Simulation summary

When Sn4Cu4Tm3 in Immm, No. 71 is calculated with r²SCAN, the unit cell volume (22 atoms) is 438.9 Å³ and the volume per atom is 19.95 Å³.
When Mo2Sm2C3 in C2/m, No. 12 is calculated with PBEsol, the unit cell volume is 215.8 Å³ and the number of atoms in the cell is 14.
We ran r²SCAN on Be3Co4P in P1, No. 1 and found that its unit cell volume (Z = 1) is 74.48 Å³.
We ran PBEsol on Mo2Nb3Ti4 in P-1, No. 2 and found that its unit cell volume is 295.2 Å³, its number of formula units Z is 2 and its volume per atom is 16.40 Å³.
When Ni6Pt6Ti3Hf in Fmm2, No. 42 is calculated with PBEsol, the unit cell volume is 855.8 Å³ and the number of formula units Z is 4.
We ran PBEsol on CdSrO2 in P3_121, No. 152 and found that its unit cell volume is 211.1 Å³ and its number of atoms in the cell is 12.
When NaBiHf2O6 in R3 is calculated with PBEsol, the unit cell volume (hexagonal axes) is 399.0 Å³ and the number of atoms in the cell is 30.
We ran r²SCAN on Pd2PtZn8 in C2/m and found that its unit cell volume (Z = 2) is 309.5 Å³.